Computed values

MgHfPt2Sb2 (space group P-4m2), interstitial H
functional: r²SCAN+rVV10
binding energy of one added H atom: -1.13 eV
volume that one added H atom takes up: 1.9 Å³